According to DFT-r2SCAN, IrScY (space group Pnma, #62) has a C$_{11}$ of 140 GPa, a C$_{12}$ of 78.9 GPa, a C$_{13}$ of 67.1 GPa, a C$_{22}$ of 128 GPa, a C$_{23}$ of 87.1 GPa and a C$_{33}$ of 120 GPa.
At the DFT-HSE06 level, an O antisite on the N site in Si$_4$N$_2$O$_5$ glass (remark: this method missed its lab check in oxides; a learned potential made the glass; HSE06 spreads holes too much in silica) shows a standard deviation over sites of the vertical charge transition level above the VBM, charge 0 to +1 of 0.50 eV.
At the DFT-r2SCAN level, RhPd2 (space group Immm) shows a maximum on-site magnetic moment of 1.42 μ_B, a saturation magnetic polarisation J$_s$ of 0.62 T, a magnitude of the spin polarization at the Fermi level of 59 % and an energy advantage of parallel spin alignment over the best alternative arrangement of 117 meV per magnetic atom.
According to DFT-r2SCAN, ZnY$_6$Si$_2$ (space group Immm, #71) has a real part of the dielectric constant at a wavelength of 633 nm of 2.2 and an absorptive part ε$_2$ of the complex permittivity for 633 nm light of 17.
At the r2SCAN+rVV10 level, Al$_2$Cs$_4$S$_5$ (space group P$\bar{1}$, #2) shows a conduction-band effective mass of 0.57 m_0.
At the r2SCAN+U level, AuFeO$_4$ (space group I4$_1$md, #109) (at 600 K) shows a median MFP of heat-carrying phonons of 25 nm, a median v$_g$ of heat-carrying phonons of 3.2 km s⁻¹ and a median lifetime of heat-carrying phonons of 6.5 ps.
At the r2SCAN with HSE06 band edges level, an O vacancy in triclinic CaSi$_2$O$_5$ (site 2i at 0.07 0.2 0.39) shows a (+2/0) level relative to the valence band maximum of 3.54 eV, a (+2/0) level's depth below the conduction band minimum of 3.39 eV, a (0/-1) level relative to the valence band maximum of 6.36 eV, a (0/-1) level's depth below the conduction band minimum of 0.58 eV, a (-1/-2) level relative to the valence band maximum of 6.64 eV and a (-1/-2) level's depth below the conduction band minimum of 0.30 eV.
At the r2SCAN+D3(BJ)-ATM+SOC level, Ba3GaAlSn2 (space group Imm2) shows a N(E) within ~0.2 eV of E$_F$ of 0.317 states/eV per atom.
At the r2SCAN+SOC level, a neutral Ir vacancy in IrPt3 (space group Pm-3m) (32-atom cell) shows a N(E) within ~0.4 eV of E$_F$ of 1.349 states/eV per atom.
At the DFT-r2SCAN level, ZrNiIr2 (space group P4/mmm) shows an average Bader charge of Zr of 1.79 e, an average Bader charge of Ni of -0.06 e and an average Bader charge of Ir of -0.87 e.
At the DFT-r2SCAN level, AuPtBa$_2$ (space group Amm2, #38) shows a ρλ along the worst axis of 25.1 ×10⁻¹⁶ Ω m².
At the rVV10 level, beta-gold monoselenide (+1.5% uniaxial strain along [001], other dimensions held) (remark: without LO-TO splitting) shows an ω$_{max}$(Γ) of 206 1/cm.
According to DFT-r2SCAN, ReRb$_2$F$_6$ (space group P$\bar{3}$m1, #164) has a computed E$_{gap}$ of 2.66 eV.
According to DFT-HSE06, Ag$_3$Cl$_2$F$_3$ (space group Cm, #8) has a max. abs. magnetic moment per Ag atom (within atomic spheres) of 0.48 μ_B, a max. abs. magnetic moment per Cl atom (within atomic spheres) of 0.22 μ_B and a max. abs. magnetic moment per F atom (within atomic spheres) of 0.13 μ_B.
At the DFT-HSE06 level, RuAsTe (space group P2$_1$/c, #14) shows a softest optical mode frequency at q = 0 (negative if unstable) of 103.6 1/cm.
At the DFT-r2SCAN level, Zn$_3$Mg$_2$SeS$_4$ (space group I$\bar{4}$m2, #119) (at 300 K) shows a frequency ω at which the normalized cumulative κ$_L$ reaches 50% of 54 1/cm and a frequency ω at which the normalized cumulative κ$_L$ reaches 90% of 104 1/cm.
At the DFT-r2SCAN level, Zr$_6$Sb$_2$P (space group P$\bar{6}$2m, #189) shows a DOS at the Fermi level (SOC included) of 0.89 per eV per atom.
At the DFT-r2SCAN level, Hf2ZnN (space group P63/mmc) shows a magnetic moment per atom of 0.00 μB per atom.
At the r2SCAN with HSE06 band edges level, a F vacancy in orthorhombic yttrium fluoride (site 8d at 0.17 0.56 0.88) (remark: further charges may be stable) shows an emission FWHM at room temperature for hole capture in charge state 0 of 0.79 eV.
At the DFT-r2SCAN level, Co$_2$MnO$_6$H (space group Pmn2$_1$, #31) shows a computed minimum direct band gap of 0.16 eV.
According to DFT-r2SCAN, OsK$_3$Br$_2$F$_6$ (space group C2/m, #12) has a magnetic moment per atom of 0.00 μB per atom.
At the r2SCAN with HSE06 band edges level, interstitial H in SrSiO3 (space group P-1) shows a (+1/-1) level relative to the valence band maximum of 4.15 eV and a (+1/-1) level's depth below the conduction band minimum of 2.04 eV.
According to r2SCAN+rVV10, a neutral P vacancy in chalcopyrite CdSnP2 (space group I-42d) (P-rich) has an unrelaxed formation energy E$_f$ of 2.38 eV and a change in total magnetic moment of 1 μ_B.
According to DFT-r2SCAN, the (010) surface of Sr(N3)2 (space group Fddd) (ending in 2 N over SrN2, from the bulk band edges) has a conduction band minimum below the vacuum level of 2.07 eV.